ZnIrRhHf (No. 216)
functional: r2SCAN meta-GGA
bulk resistivity at room temperature: 10.0 micro-ohm cm

SnPd$_5$P (No. 123)
functional: PBEsol+SOC
bulk resistivity at room temperature: 19.0 micro-ohm cm

SnAuCd (No. 216), lattice fixed to that of AgAuSn
functional: r2SCAN meta-GGA
bulk resistivity at room temperature: 7.7 micro-ohm cm

SnAu$_2$Sb (No. 166)
functional: DFT (PBEsol)
bulk resistivity at room temperature: 11.7 micro-ohm cm

BiSn$_5$Rh$_6$ (No. 174)
functional: r2SCAN meta-GGA
bulk resistivity at room temperature: 11.8 micro-ohm cm

fcc Ir (Fm-3m), -1.5% uniaxial strain along [111]
functional: DFT (PBEsol)
bulk resistivity at room temperature: 4.2 micro-ohm cm
lab value: unstrained Ir (Fm-3m): resistivity = 5.3 μΩ cm (298 K, near room temperature)

SnPtY (No. 189)
functional: PBEsol+SOC
bulk resistivity at room temperature: 34.0 micro-ohm cm

CdCuDy (No. 189)
functional: r2SCAN meta-GGA
bulk resistivity at room temperature: 24.0 micro-ohm cm

Ti$_3$C (No. 71)
functional: DFT (PBEsol)
bulk resistivity at room temperature: 56.6 micro-ohm cm

MoZr$_3$ (No. 65), lattice fixed to that of Ta$_3$Mo
functional: DFT (PBEsol)
bulk resistivity at room temperature: 36.9 micro-ohm cm

Al$_3$Ba$_2$Si (No. 187)
functional: r2SCAN meta-GGA
bulk resistivity at room temperature: 86.9 micro-ohm cm

Y$_2$B$_3$C$_2$ (No. 65)
functional: r2SCAN meta-GGA
bulk resistivity at room temperature: 22.0 micro-ohm cm